Simulation summary

Formula  Space group  Case  Method  Remark  Result
AgSbP2O8  P-3  antimony-121 Mössbauer spectra  DFT (r2SCAN)  -  isomer shift against InSb (Sb) 9.29 mm/s; quadrupole coupling (Sb) 0.87 mm/s; field gradient Vzz (Sb) -1.99 ×10²¹ V/m²; field gradient's asymmetry (Sb) 0.00
Sc4Pt2AgGa  R-3m  -  DFT (r2SCAN)  -  width of hyperbolic range 0.00 eV; mean interband ε2 from 800 to 2500 nm 31
MnZn2CuS4  I-42m  -  DFT (r2SCAN)  -  field gradient Vzz (Cu) 2.05 ×10²¹ V/m²; field gradient's asymmetry (Cu) 0.00; quadrupole coupling size (Cu) 10.9 MHz; highest NQR line (Cu) 5.44 MHz; field gradient Vzz (Zn) -0.46 ×10²¹ V/m²; field gradient's asymmetry (Zn) 0.00
Re4Ta4C(103)  P4/mmm  -  DFT (r2SCAN)  -  work function 4.46 eV
Sr2Sb2O2Se3  C2/m  substitutional nitrogen on the oxygen site (N_O), in the growth regime where the defect forms most readily  r2SCAN with HSE06 band edges  By its imaginary polar vibration the perfect crystal would distort at 0 K, and these numbers are for the undistorted form  formation energy with Fermi level in mid gap 2.43 eV
Ir5Ca2B4(001)  Fmmm  3 Ir termination above 2 B  DFT (r2SCAN)  -  work function 4.74 eV
orthorhombic TiSi(001) grown on hexagonal Sr3GaN3(0001)  -  -  r2SCAN+rVV10  this method failed a lab check: work of separation  work of separation 1.88 J/m²
BiS2  C2/m  -  r2SCAN+rVV10  -  nearest neighbours (S–S) 2.12 Å; nearest neighbours (Bi–S) 2.61 Å
Rb2B10O14(OH)4·H2O  P-1  -  r2SCAN shifted to the HSE06 gap  -  refractive index at 589 nm (along a) 1.50; refractive index at 589 nm (at 4° from b) 1.52; refractive index at 589 nm (nearly perpendicular to the ab plane) 1.56
Ag2NiSr8  C2/m  -  r2SCAN+rVV10  -  site moments (Ni) 0.08 μB
Nb3Tl2Br9  C2/m  at 300 kelvin  r2SCAN+rVV10  -  lattice thermal conductivity within one 100 nm grain (a) 0.40 W/(m K); lattice thermal conductivity within one 100 nm grain (b) 0.28 W/(m K); lattice thermal conductivity within one 100 nm grain (c) 0.34 W/(m K)
AgTe2Se3  I4/mmm  -  r2SCAN+rVV10  -  wavelength (dip in reflectance) 570 nm; reflectance (dip in reflectance) 74 %